{"compound": "In0.375Ga0.625Se", "space_group": "R3m", "system": "random alloy", "method": "HSE06", "computed electronic band gap [eV]": 1.52}